1. SrSe(100) (Fm-3m)/Cu<sub>3</sub>AsS<sub>4</sub>(110) (Pmn2<sub>1</sub>) junction: r2SCAN+rVV10 with HSE06 band edges valence band lineup (SrSe measured from Cu<sub>3</sub>AsS<sub>4</sub>) -0.370 eV, conduction band lineup (SrSe measured from Cu<sub>3</sub>AsS<sub>4</sub>) 1.60 eV
2. RbNa<sub>3</sub>Li<sub>12</sub>Si<sub>4</sub>O<sub>16</sub> (space group I4/m, #87): r2SCAN effective mass of holes in the a–b plane 3.8 m_0, m<sub>h</sub>* along c 4.2 m_0
3. Sr<sub>2</sub>FeGa<sub>3</sub> (space group P6<sub>3</sub>/mmc, #194): r2SCAN mean Bader atomic volume of strontium 19.9 Å³, mean Bader atomic volume of iron 18.5 Å³, mean Bader atomic volume of gallium 25.7 Å³
4. InAlS<sub>2</sub> (space group C2/c, #15), hole carriers: HSE06 + SOC S (900 K, doping 1e+18 cm⁻³) 546 μV K⁻¹, S (900 K, doping 1e+19 cm⁻³) 499 μV K⁻¹, S (900 K, doping 1e+20 cm⁻³) 304 μV K⁻¹, S (900 K, doping 1e+21 cm⁻³) 118 μV K⁻¹
5. LiSrB<sub>3</sub>S<sub>6</sub> (space group Cc, #9): r2SCAN+rVV10 formation enthalpy -1.04 eV per atom
6. HgPbS2 (space group Cm): HSE06 calculated energy gap 1.73 eV
7. Rb<sub>2</sub>InNpBr<sub>6</sub> (space group P2<sub>1</sub>/c, #14): r2SCAN+rVV10 hole band mass in a direction inclined at 2° to [100] 2.7 m_0, hole effective mass along the b axis 3.0 m_0, m* of holes at 2° from the normal to (001) 8.8 m_0
8. Pt<sub>6</sub>SiGe (space group Cm, #8): r2SCAN volume 15.2 Å3/atom
9. MgNbB<sub>4</sub> (space group P6/mmm, #191): r2SCAN first-neighbor distance r(B–B) 1.76 Å, first-neighbor distance r(Nb–B) 2.46 Å, first-neighbor distance r(Mg–B) 2.52 Å
10. Tl2CaPaS4 (space group P2/m): r2SCAN+rVV10 Tl 6s electron count per atom (filled states) 1.9, centroid of the occupied Tl 6s PDOS (E<sub>F</sub> = 0) -5.96 eV, Tl 6p electron count per atom (filled states) 0.9, Pa 6d electron count per atom (filled states) 2.5, Pa 5f electron count per atom (filled states) 1.7, centroid of the occupied Pa 5f PDOS (E<sub>F</sub> = 0) -2.04 eV
11. Co<sub>2</sub>Pd<sub>2</sub>Ni (space group R3m, #160), (11-20)-oriented surface, 5.2 Å thick: PBEsol average nearest-neighbour interatomic distance 2.396 Å, distance between the top and bottom atomic planes of the slab 4.158 Å, shortest interatomic distance 2.277 Å
12. FePtSb<sub>4</sub> (space group P2/m, #10), (10-1)-oriented surface: r2SCAN specific surface energy 0.97 J/m^2
13. BaCaSn (space group Pnma, #62): r2SCAN formation enthalpy -0.82 eV per atom
14. scheelite-type BaWO<sub>4</sub> (space group I4<sub>1</sub>/a, #88), hydrogen interstitial defect (H<sub>i</sub>): DD-RSH-CAM (remark: further charges may be stable) trap level E<sub>t</sub> − E<sub>v</sub> (+/-) 5.61 eV, trap depth E<sub>c</sub> − E<sub>t</sub> (+/-) 2.66 eV
15. C<sub>28</sub>H<sub>26</sub>N<sub>2</sub>O<sub>4</sub>Ti (space group C2, #5): r2SCAN + SOC valence-band spin splitting Δ<sub>v</sub> 0.00 meV, energy separation of the spin-split conduction bands 0.00 meV
16. Li<sub>8</sub>Ta<sub>2</sub>O<sub>9</sub> (space group P-1, #2), antisite tantalum on the lithium sublattice (TaLi), Wyckoff position 2i (0.29, 0.63, 0.05): r2SCAN with HSE06 band edges (remark: further charges may be stable) trap level E<sub>t</sub> − E<sub>v</sub> (0/-) 5.28 eV, trap level E<sub>t</sub> − E<sub>v</sub> (-/2-) 5.36 eV
17. Fr<sub>3</sub>IrF<sub>6</sub> (space group Fm-3m, #225), (110)-oriented surface, 6.8 Å thick: r2SCAN+D3(BJ) (remark: doubtful: the cells may differ in a second way, such as a distortion that only some of them made, so their differences needn't come from the stated change) E<sub>vac</sub> − E<sub>CBM</sub> 1.23 eV
18. GdCoSi (space group P4/nmm): r2SCAN Gd 5d electron count per atom (filled states) 2.3, centroid of the occupied Gd 5d PDOS (E<sub>F</sub> = 0) -2.18 eV, Gd 4f electron count per atom (filled states) 7.0, centroid of the occupied Gd 4f PDOS (E<sub>F</sub> = 0) -4.98 eV, Co 3d electron count per atom (filled states) 8.0, centroid of the occupied Co 3d PDOS (E<sub>F</sub> = 0) -2.08 eV
19. Sc<sub>2</sub>Ga (space group P6<sub>3</sub>/mmc, #194): r2SCAN electronic density of states at the Fermi level N(E<sub>F</sub>) 0.82 per eV per atom
20. MgGa2 (space group Fd-3m): PBEsol formation enthalpy -0.08 eV per atom [measured: MgGa2 (phase not stated): formation enthalpy -27.72 kJ/mol, or -0.09575 eV/atom (derived from measured fusion and liquid mixing enthalpies, fusion and mixing calorimetry)]
21. Ca4Cu (space group P-1), neutral Ca vacancy (7-fold site), 30-atom cell: r2SCAN (remark: doubtful: the result may have an error that comes from the set-up or the analysis) average outward movement of the atoms coordinating the defect site 0.204 Å
22. Ag<sub>3</sub>Cu<sub>2</sub>F<sub>7</sub> (space group I4/mmm, #139): r2SCAN elastic modulus c<sub>11</sub> 95.8 GPa, elastic modulus c<sub>12</sub> 65.7 GPa, elastic modulus c<sub>13</sub> 78.9 GPa, elastic modulus c<sub>33</sub> 138 GPa, elastic modulus c<sub>44</sub> 5.8 GPa, elastic modulus c<sub>66</sub> 15.2 GPa
23. Ti<sub>5</sub>NbAl<sub>2</sub> (space group I4/mmm, #139): r2SCAN + SOC magnetocrystalline anisotropy constant -0.080 MJ/m³, E<sub>MCA</sub> -0.067 meV per magnetic atom
24. Mg2Zn3SSe4 (space group Cm): HSE06 calculated energy gap 2.86 eV
25. MoCr<sub>4</sub>Mg (space group F-43m, #216): PBEsol formation enthalpy 0.17 eV per atom
26. La<sub>6</sub>UO<sub>12</sub> (space group R-3, #148): r2SCAN band center of the strongest IR absorption 303 cm-1, I<sub>IR</sub> of the strongest band 4493 km/mol, sum of IR intensities 18322 km/mol, highest infrared-active longitudinal optical mode frequency 611 cm-1
27. Hf<sub>2</sub>FeGa<sub>3</sub> (space group P6<sub>3</sub>/mmc, #194): r2SCAN first-neighbor distance r(Fe–Ga) 2.56 Å, first-neighbor distance r(Ga–Ga) 2.56 Å, first-neighbor distance r(Hf–Ga) 2.96 Å
28. AgInSe2 (space group Pna21): r2SCAN + SOC (remark: The undoped crystal's own electrons and holes change the coefficient by 10 μV/K or more up to 10¹⁸ per cm³ at 600 K and up to 10¹⁹ at 900 K, and the second set's often at heavier doping and lower temperature too. Those values, of which some even have their sign reversed, hang on the gap, and on giving electrons and holes the same relaxation time. r2SCAN usually makes a gap too narrow. HSE06 gives these bands a gap of 0.99 eV) σ/τ at zero doping and T = 300 K 0.00011 ×10¹⁸ per Ω m s, σ/τ at zero doping and T = 600 K 0.034 ×10¹⁸ per Ω m s, σ/τ at zero doping and T = 900 K 0.30 ×10¹⁸ per Ω m s
29. CaBe<sub>8</sub>N<sub>6</sub> (space group C2/m, #12), neutral missing nitrogen atom (VN), N-rich conditions: r2SCAN formation energy 5.42 eV
30. HfMoSiC<sub>3</sub> (space group P3m1, #156): PBEsol volume 12.8 Å3/atom
31. CeCd2MnO6 (space group P21/c): r2SCAN+U Néel temperature 7.0 K, molecular-field ordering temperature 12 K, θ<sub>CW</sub> -22 K, magnon bandwidth 3.3 meV, maximum spin wave speed c<sub>max</sub> 2.0 km s⁻¹, minimum spin-wave velocity 0.45 km s⁻¹
32. SrAuSb (space group P-6m2): r2SCAN+rVV10 partial DOS of Sr 4d states at E<sub>F</sub> per eV and Sr atom 0.35, partial DOS of Au 5d states at E<sub>F</sub> per eV and Au atom 0.030, partial DOS of Sb 5s states at E<sub>F</sub> per eV and Sb atom 0.005, partial DOS of Sb 5p states at E<sub>F</sub> per eV and Sb atom 0.10